Computed values

| Crystal | Symmetry | Theory | Remark | Result |
|---|---|---|---|---|
| PbS(100) deposited on Sb2Se3(100) | - | r²SCAN+rVV10 with HSE06 band edges | - | barrier height for holes going from PbS to Sb2Se3 1.04 eV |
| Bi1 Br6 Hg1 Rb1 | P312, #149 | DFT (PBEsol) | doubtful | directionally averaged hole effective mass (harmonic mean) 2.869 m₀ |
| rhombohedral MoS2(0001) deposited on Y6WO12(11-20) | - | r²SCAN+rVV10 with HSE06 band edges | - | barrier height for holes going from MoS2 to Y6WO12 -0.0115 eV; barrier height for electrons going from Y6WO12 to MoS2 -3.02 eV |
| Mg4 S7 Se1 Zn4 | P3m1, #156 | DFT (PBEsol) | - | Debye temperature (elastic) 317.7 K |